First-principles data

Task: estimate the r2SCAN+U result for Li<sub>2</sub>MoO<sub>2</sub> (No. 71).
Answer: cell volume (Z = 2) 108.7 Å³

Q: What does r²SCAN give for ZnNiO2 (I41/amd)?
A: The unit cell volume (16 atoms) is 149.9 Å³.

Task: estimate the HSE06 result for AgC<sub>2</sub>K (No. 123).
Answer: cell volume V (4 atoms) 98.96 Å³

Q: What does PET-OMat-S (machine-learned potential) give for Mg3SSe2 (I-4m2)?
A: The volume of the unit cell is 307.4 Å³, the number of formula units Z is 2 and the volume per atom is 25.62 Å³.

Q: What does r²SCAN give for lacunar spinel GaSe<sub>8</sub>V<sub>4</sub> (No. 216)?
A: The unit-cell volume (Z = 4) is 1063 Å³ and the volume per atom is 20.45 Å³.

Q: What does r²SCAN give for AlMn<sub>2</sub>Pd<sub>5</sub> (No. 55)?
A: The cell volume V (16 atoms) is 234.6 Å³.

Q: What does optB86b-vdW give for Cl<sub>6</sub>I<sub>2</sub>Sn (No. 2)?
A: The volume of the unit cell is 276.4 Å³ and the number of formula units Z is 1.

Task: estimate the SevenNet-0 (machine-learned potential) result for MoW3 (P2/m).
Answer: unit-cell volume 64.64 Å³ and number of formula units Z 1

Task: estimate the r2SCAN-L result for Ta5W (Cmmm).
Answer: unit cell volume (Z = 2) 213.9 Å³

Q: What does PBEsol give for Hf2NbCN2 (I4mm)?
A: The unit cell volume (Z = 2) is 136.4 Å³ and the volume per atom is 11.37 Å³.

Q: What does PBE give for As<sub>2</sub>Ga<sub>2</sub>InP (No. 156)?
A: The unit-cell volume is 148.0 Å³, the number of formula units Z is 1 and the volume per atom is 24.67 Å³.

Task: estimate the PBEsol result for AlCoCuW (No. 99).
Answer: volume of the unit cell 50.24 Å³ and number of formula units Z 1

Task: estimate the PBE result for Co<sub>9</sub>Pb<sub>2</sub>Sr (No. 127).
Answer: unit-cell volume (24 atoms) 354.5 Å³ and volume per atom 14.77 Å³

Task: estimate the r2SCAN+rVV10 result for BrScSe (No. 156).
Answer: cell volume V 79.77 Å³ and number of formula units Z 1

Task: estimate the r2SCAN+rVV10 result for Co2BPSe6 (P21/c).
Answer: volume of the unit cell 764.0 Å³ and number of formula units Z 4

Q: What does HSEsol give for vacancy-ordered double perovskite rubidium hexachlorotitanate(IV) (No. 225)?
A: The volume of the unit cell (Z = 4) is 979.6 Å³.

Q: What does PBE0 give for B2 GaNi?
A: The conventional cell volume (Z = 1) is 23.94 Å³.

Task: estimate the r²SCAN result for KNaCu2Br4 (I222).
Answer: cell volume 470.5 Å³ and number of atoms in the cell 16

Task: estimate the r²SCAN result for Lu3C2Sb (P63/mmc).
Answer: cell volume V 222.0 Å³, number of atoms in the cell 12 and volume per atom 18.50 Å³

Q: What does r2SCAN+rVV10 give for RbNaCu2O4 (Pmmn)?
A: The unit cell volume (16 atoms) is 245.9 Å³.

Task: estimate the r2SCAN+D3(BJ) result for InGa3Se4 (P21/m).
Answer: cell volume 412.7 Å³ and number of formula units Z 2

Q: What does MACE-MPA-0 (machine-learned potential) give for Co<sub>2</sub>MoRh<sub>3</sub>RuTa (No. 6)?
A: The unit cell volume (8 atoms) is 110.3 Å³.

Q: What does r2SCAN+rVV10 give for BaSnW2O8 (P21)?
A: The conventional cell volume is 380.9 Å³ and the number of formula units Z is 2.

Task: estimate the r2SCAN+rVV10 result for CuNi<sub>4</sub>Se<sub>5</sub> (No. 139).
Answer: volume of the unit cell 348.2 Å³ and number of formula units Z 2